First-principles data

compound	symmetry	method	result
LiSePS	Pm	r²SCAN	cell volume V 77.58 Å³; number of atoms in the cell 4; volume per atom 19.40 Å³
MgZnO2	P3m1	GGA-PBEsol	cell volume V 142.6 Å³; number of formula units Z 3